{"formula": "CsYCdSe3", "sg": "Cmcm", "case": "Y vacancy", "xc": "r2SCAN+rVV10 with HSE06 band edges", "remark": "further charges may be stable", "zero-phonon line energy E_ZPL for capture of an electron by the defect with charge -2 [eV]": 1.59, "structural relaxation energy after a defect of charge -2 captures an electron [eV]": 0.73, "⟨ħω⟩ (e⁻ capture, initial q = -2) [meV]": 15, "lower bound on the electron–phonon coupling strength (Huang–Rhys S) for electron capture at defect charge -2": 50.0, "classical barrier height Eb for radiationless electron capture at defect charge -2 [eV]": 0.25, "peak photon energy emitted if electron capture by the -2 charge state is radiative [eV]": 0.86}
{"formula": "MgGe₂O₅", "sg": "P1̄", "case": "vacant O site (Va_O), 2i site at (0.12, 0.95, 0.25)", "xc": "r2SCAN with HSE06 band edges", "remark": "further charges may be stable", "ZPL position for hole capture by a center of charge 0 [eV]": 2.86, "relaxation energy for hole capture in charge state 0 [eV]": 1.42, "average phonon energy for hole capture in charge state 0 [meV]": 53, "lower bound on the electron–phonon coupling strength (Huang–Rhys S) for hole capture at defect charge 0": 27.1, "classical NMP hole-capture barrier (initial charge state 0) [eV]": 0.36, "Eem (radiative h⁺ capture, initial charge 0) [eV]": 1.44}
{"formula": "ordered Mg₀.₅Cd₀.₂₅Zn₀.₂₅S", "sg": "I4̄2m", "case": "vacant S site (Va_S)", "xc": "r2SCAN with HSE06 band edges", "zero-phonon line energy E_ZPL for capture of an electron by the defect with charge +1 [eV]": 1.87, "structural relaxation energy after a defect of charge +1 captures an electron [eV]": 1.03, "⟨ħω⟩ (e⁻ capture, initial q = +1) [meV]": 19, "lower bound on the electron–phonon coupling strength (Huang–Rhys S) for electron capture at defect charge +1": 53.2, "classical barrier height Eb for radiationless electron capture at defect charge +1 [eV]": 0.17, "peak photon energy emitted if electron capture by the +1 charge state is radiative [eV]": 0.84}
{"formula": "pyrite-type CdS₂", "sg": "Pa3̄", "case": "S-site Br (Br_S)", "xc": "r2SCAN with HSE06 band edges", "zero-phonon line energy E_ZPL for capture of an electron by the defect with charge 0 [eV]": 1.50, "structural relaxation energy after a defect of charge 0 captures an electron [eV]": 0.64, "⟨ħω⟩ (e⁻ capture, initial q = 0) [meV]": 25, "lower bound on the electron–phonon coupling strength (Huang–Rhys S) for electron capture at defect charge 0": 25.6, "classical barrier height Eb for radiationless electron capture at defect charge 0 [eV]": 0.29, "peak photon energy emitted if electron capture by the 0 charge state is radiative [eV]": 0.86}
{"formula": "Cd₂BeO₃", "sg": "Cmc2₁", "case": "Cd-site Li (Li_Cd)", "xc": "r2SCAN with HSE06 band edges", "zero-phonon line energy E_ZPL for capture of an electron by the defect with charge 0 [eV]": 1.44, "structural relaxation energy after a defect of charge 0 captures an electron [eV]": 0.85, "⟨ħω⟩ (e⁻ capture, initial q = 0) [meV]": 67, "lower bound on the electron–phonon coupling strength (Huang–Rhys S) for electron capture at defect charge 0": 12.7, "classical barrier height Eb for radiationless electron capture at defect charge 0 [eV]": 0.10}
{"formula": "Mg₂B₂₄C", "sg": "P4̄n2", "case": "C-site Al (Al_C)", "xc": "r2SCAN with HSE06 band edges", "remark": "further charges may be stable", "ZPL position for hole capture by a center of charge -1 [eV]": 1.73, "relaxation energy for hole capture in charge state -1 [eV]": 0.32, "average phonon energy for hole capture in charge state -1 [meV]": 72, "lower bound on the electron–phonon coupling strength (Huang–Rhys S) for hole capture at defect charge -1": 4.4, "classical NMP hole-capture barrier (initial charge state -1) [eV]": 1.56, "Eem (radiative h⁺ capture, initial charge -1) [eV]": 1.41}
{"formula": "barium magnesium carbonate", "sg": "R3̄", "case": "antisite Mg on the Ba sublattice (Mg_Ba)", "xc": "r2SCAN with HSE06 band edges", "remark": "further charges may be stable", "zero-phonon line energy E_ZPL for capture of an electron by the defect with charge +1 [eV]": 4.84, "structural relaxation energy after a defect of charge +1 captures an electron [eV]": 1.44, "⟨ħω⟩ (e⁻ capture, initial q = +1) [meV]": 91, "classical barrier height Eb for radiationless electron capture at defect charge +1 [eV]": 2.02, "peak photon energy emitted if electron capture by the +1 charge state is radiative [eV]": 3.40, "FWHM at 300 K of the luminescence from electron capture by a centre of charge +1 [eV]": 0.88}
{"formula": "Ba₃P₂Se₈", "sg": "P2₁/c", "case": "Ba-site Na (Na_Ba), 4e site (0.42, 0.52, 0.33)", "xc": "r2SCAN+rVV10 with HSE06 band edges", "zero-phonon line energy E_ZPL for capture of an electron by the defect with charge 0 [eV]": 1.67, "structural relaxation energy after a defect of charge 0 captures an electron [eV]": 0.82, "⟨ħω⟩ (e⁻ capture, initial q = 0) [meV]": 23, "lower bound on the electron–phonon coupling strength (Huang–Rhys S) for electron capture at defect charge 0": 35.1, "classical barrier height Eb for radiationless electron capture at defect charge 0 [eV]": 0.22, "peak photon energy emitted if electron capture by the 0 charge state is radiative [eV]": 0.85}
{"formula": "strontium stannate", "sg": "Imma", "case": "Sn-site Co (Co_Sn)", "xc": "r2SCAN with HSE06 band edges", "remark": "further charges may be stable; The perfect crystal gains by a distortion that a defect or a carrier set off in another calculation, so it is probably unstable at 0 K, and these numbers are for the undistorted form", "zero-phonon line energy E_ZPL for capture of an electron by the defect with charge +1 [eV]": 2.29, "structural relaxation energy after a defect of charge +1 captures an electron [eV]": 0.59, "⟨ħω⟩ (e⁻ capture, initial q = +1) [meV]": 72, "lower bound on the electron–phonon coupling strength (Huang–Rhys S) for electron capture at defect charge +1": 8.3, "classical barrier height Eb for radiationless electron capture at defect charge +1 [eV]": 1.21, "peak photon energy emitted if electron capture by the +1 charge state is radiative [eV]": 1.70}
{"formula": "fergusonite LaNbO4", "sg": "C2/c", "case": "interstitial O", "xc": "r2SCAN with HSE06 band edges", "remark": "further charges may be stable", "zero-phonon line energy E_ZPL for capture of an electron by the defect with charge 0 [eV]": 2.83, "structural relaxation energy after a defect of charge 0 captures an electron [eV]": 2.53}
{"formula": "leiteite zinc metaarsenite", "case": "As self-interstitial (Asᵢ)", "xc": "r2SCAN+rVV10 with HSE06 band edges", "ZPL position for hole capture by a center of charge 0 [eV]": 2.51, "relaxation energy for hole capture in charge state 0 [eV]": 1.73, "average phonon energy for hole capture in charge state 0 [meV]": 26, "classical NMP hole-capture barrier (initial charge state 0) [eV]": 0.09, "Eem (radiative h⁺ capture, initial charge 0) [eV]": 0.78, "emission linewidth at 300 K for hole capture by the 0 charge state [eV]": 0.73}
{"formula": "Bi₂GeO₅", "sg": "Cmc2₁", "case": "Ge self-interstitial (Geᵢ)", "xc": "DD-RSH-CAM", "remark": "further charges may be stable", "ZPL position for hole capture by a center of charge +3 [eV]": 2.97, "average phonon energy for hole capture in charge state +3 [meV]": 39}
{"formula": "C15H13ClN2O2S", "sg": "P-1", "case": "H vacancy, site 2i at 0.37 0.48 0.38", "xc": "r2SCAN+rVV10 with HSE06 band edges", "remark": "further charges may be stable", "zero-phonon line energy E_ZPL for capture of an electron by the defect with charge 0 [eV]": 1.96, "structural relaxation energy after a defect of charge 0 captures an electron [eV]": 0.54, "⟨ħω⟩ (e⁻ capture, initial q = 0) [meV]": 97, "classical barrier height Eb for radiationless electron capture at defect charge 0 [eV]": 0.94, "peak photon energy emitted if electron capture by the 0 charge state is radiative [eV]": 1.42, "FWHM at 300 K of the luminescence from electron capture by a centre of charge 0 [eV]": 0.55}
{"formula": "indium antimonate", "sg": "P2₁/c", "case": "Sb-site Si (Si_Sb)", "xc": "r2SCAN with HSE06 band edges", "zero-phonon line energy E_ZPL for capture of an electron by the defect with charge 0 [eV]": 1.41, "structural relaxation energy after a defect of charge 0 captures an electron [eV]": 1.01, "⟨ħω⟩ (e⁻ capture, initial q = 0) [meV]": 61, "lower bound on the electron–phonon coupling strength (Huang–Rhys S) for electron capture at defect charge 0": 16.7, "classical barrier height Eb for radiationless electron capture at defect charge 0 [eV]": 0.04}
{"formula": "ZnGa₂SiAs₄", "sg": "I4̄2m", "case": "vacant As site (Va_As)", "xc": "r2SCAN with HSE06 band edges", "zero-phonon line energy E_ZPL for capture of an electron by the defect with charge 0 [eV]": 0.86, "structural relaxation energy after a defect of charge 0 captures an electron [eV]": 0.33, "⟨ħω⟩ (e⁻ capture, initial q = 0) [meV]": 25, "lower bound on the electron–phonon coupling strength (Huang–Rhys S) for electron capture at defect charge 0": 13.2, "classical barrier height Eb for radiationless electron capture at defect charge 0 [eV]": 0.21, "peak photon energy emitted if electron capture by the 0 charge state is radiative [eV]": 0.53}
{"formula": "ordered PbZr₀.₄Ti₀.₆O₃", "sg": "Pmm2", "case": "vacant Ti site (Va_Ti), 2h position, fractional coordinates 0.5, 0.31, 0.45", "xc": "r2SCAN with HSE06 band edges", "zero-phonon line energy E_ZPL for capture of an electron by the defect with charge 0 [eV]": 2.54, "structural relaxation energy after a defect of charge 0 captures an electron [eV]": 1.14, "⟨ħω⟩ (e⁻ capture, initial q = 0) [meV]": 106, "classical barrier height Eb for radiationless electron capture at defect charge 0 [eV]": 0.43, "peak photon energy emitted if electron capture by the 0 charge state is radiative [eV]": 1.40, "FWHM at 300 K of the luminescence from electron capture by a centre of charge 0 [eV]": 0.83}